First-principles data

KAcSn<sub>2</sub>Cl<sub>8</sub> in P-1
functional: r2SCAN+rVV10
distance between the nearest tin and chlorine atoms: 2.53 angstrom
distance between the nearest actinium and chlorine atoms: 2.88 angstrom
distance between the nearest potassium and chlorine atoms: 3.07 angstrom

ordered GeTe<sub>0.8</sub>Se<sub>0.2</sub> in I4/mmm
functional: GW (G0W0 from HSE06)
theoretical minimum direct band gap: 0.38 eV
quasiparticle weight at the valence band maximum: 0.78
quasiparticle residue at the bottom of the conduction band: 0.78

TiRuCu in I4mm
functional: MACE-MPA-0 (machine-learned potential)
remark: without LO-TO splitting
maximum zone-center phonon frequency (no LO-TO splitting): 226 cm⁻¹

AgCu3F9 in P21
functional: r2SCAN+U
silver electric field gradient (V<sub>zz</sub>): -21.7 ×10²¹ V/m²
asymmetry parameter of the electric field gradient at Ag: 0.85